Task: estimate the r2SCAN+rVV10 result for CsAlP2S7 (space group C2).
Answer: electron effective mass for density of states calculations 4.6 m₀, N_C (300 K) 2.5e+20 cm⁻³, energy of the next conduction band above the lowest one 0.21 eV, effective hole mass 3.0 m₀, hole density-of-states effective mass 4.2 m₀ and effective DOS N_v (T = 300 K) 2.2e+20 cm⁻³

Task: estimate the r2SCAN result for LaYNiPd (space group Amm2).
Answer: real part of the dielectric constant at a wavelength of 633 nm -0.67 and imaginary part of the dielectric function at 633 nm 19

Q: What does r2SCAN give for La3Rh2Cu4 (space group C2/m)?
A: The free-carrier plasma frequency is 3.06 eV, the √⟨v_F²⟩ is 4.06 ×10⁵ m/s, the ρ·λ is 22.3 ×10⁻¹⁶ Ω m², the min. plasma freq. is 2.50 eV, the largest principal value of ω_p is 3.45 eV and the product of bulk resistivity and mean free path (ρ_0λ) along the optimal axis is 17.4 ×10⁻¹⁶ Ω m².

Q: What does r2SCAN+rVV10 give for PbTiO3 (space group R-3)?
A: The computed energy band gap is 2.4 eV.